Calculated properties

## ThMgIr2H6 (R-3m)
r2SCAN shifted to the HSE06 gap + SOC results
theoretical energy difference ΔE (absorption onset minus band gap): 0.89 eV
photon energy hν at the 10 per micron onset of direct absorption: 1.91 eV
optical absorption coefficient for vertical transitions at a wavelength of 589 nm: 17 per μm
ideal solar cell efficiency η (thickness L = 0.5 μm, direct absorption): 10.1 %